Computed values

- Si₂S₃O (C2): DFT-r2SCAN lowest optical phonon at the zone centre (negative if imaginary) 107.4 cm⁻¹
- Na₂TaBiO₆ (R3), under biaxial strain of +1.6% in the (101̄0) plane: DFT-PBEsol lowest optical phonon at the zone centre (negative if imaginary) 62.64 cm⁻¹, mean electronic relative permittivity 6.211, long-wavelength refractive index (mean over directions) 2.492
- wurtzite beryllium oxide (P6₃mc), uniaxial strain ∥ [11̄00]: +2%: DFT-PBEsol lowest optical phonon at the zone centre (negative if imaginary) 322.6 cm⁻¹, mean electronic relative permittivity 3.133, long-wavelength refractive index (mean over directions) 1.770; vs experiment: unstrained BeO (P63mc): refractive index 1.679 (long-wavelength limit, n infinity); unstrained BeO (wurtzite, P63mc): electronic permittivity 3
- COTe (R3m): r2SCAN+D3(BJ) (remark: doubtful: the differences between the cells may be largely numerical noise or rounding) lowest optical phonon at the zone centre (negative if imaginary) 77.77 cm⁻¹
- PbCl4 (C2/c), at 1.5 GPa: HSE06+D3(BJ) lowest optical phonon at the zone centre (negative if imaginary) 35.64 cm⁻¹
- ordered Ag₂Si₀.₅Ge₀.₅S₃ (Cm): DFT-PBEsol lowest optical phonon at the zone centre (negative if imaginary) 21.79 cm⁻¹
- Pb2SnSTe2 (P3m1), at 1.5 GPa: DFT (LDA) lowest optical phonon at the zone centre (negative if imaginary) 29.95 cm⁻¹
- Y₂PdTe (R3m): PET-OMat-S (machine-learned potential) lowest optical phonon at the zone centre (negative if imaginary) 88.68 cm⁻¹
- SrMg₂Ti₂O₇ (Imm2): MACE-MPA-0 (machine-learned potential) lowest optical phonon at the zone centre (negative if imaginary) -119.1 cm⁻¹
- Rb₂NaTa₃O₉ (P3̄m1): MACE-MPA-0+D3(BJ) (machine-learned potential) lowest optical phonon at the zone centre (negative if imaginary) -41.51 cm⁻¹
- Cu₂IrMg (P4/mmm): DFT-HSE06 lowest optical phonon at the zone centre (negative if imaginary) 159.3 cm⁻¹
- HfSeTe (P3m1), pressurized to 4.5 GPa: rVV10 lowest optical phonon at the zone centre (negative if imaginary) 93.71 cm⁻¹
- AgInS2 (Pmn21): DFT-r2SCAN lowest optical phonon at the zone centre (negative if imaginary) 10.85 cm⁻¹
- RbMgBi (P4/nmm): DFT (LDA) lowest optical phonon at the zone centre (negative if imaginary) 51.48 cm⁻¹
- Gd₃GaO (Pm3̄m), uniaxially strained by -3.6% along [001], zero transverse strain: DFT-PBEsol (remark: not the ground state) lowest optical phonon at the zone centre (negative if imaginary) 94.55 cm⁻¹
- BaAu₂SiS₃Se (P1): DFT-PBEsol lowest optical phonon at the zone centre (negative if imaginary) 33.61 cm⁻¹
- Rb2Ca2H4ClF (I4/mmm): PET-MAD-S 1.6 (machine-learned potential) lowest optical phonon at the zone centre (negative if imaginary) -55.12 cm⁻¹
- ordered Zr₂.₅Ti₀.₅Sn (I4/mmm), shear strain of +3% between the [001] and [110] directions: PET-OMat-S (machine-learned potential) lowest optical phonon at the zone centre (negative if imaginary) 57.79 cm⁻¹
- BaLaNO (R3m), under biaxial strain of +1.5% in the (101̄0) plane: DFT-PBEsol lowest optical phonon at the zone centre (negative if imaginary) 49.98 cm⁻¹
- LaSc₂Ga₃ (P4/mmm), under biaxial strain of +1.6% in the (001) plane: vdW-DF-cx lowest optical phonon at the zone centre (negative if imaginary) 75.48 cm⁻¹
- Mo3Ru2Ni (P-6m2): SevenNet-0 (machine-learned potential) lowest optical phonon at the zone centre (negative if imaginary) 41.39 cm⁻¹
- ZnSnSe (P3m1): DFT-PBEsol lowest optical phonon at the zone centre (negative if imaginary) 56.87 cm⁻¹
- Sn₂GeSe₆ (R3̄): DFT (LDA) lowest optical phonon at the zone centre (negative if imaginary) 59.48 cm⁻¹
- TiBi2RuO6 (R3): DFT-PBEsol lowest optical phonon at the zone centre (negative if imaginary) 18.60 cm⁻¹